Computed values

Crystal  Functional  Remark  Vibrational entropy at 300 K [k_B per atom]  Phonon zero-point energy [meV/atom]
a-Al29.6B14.6O34.6N21.2  r2SCAN+rVV10  a learned potential made the glass  1.40  107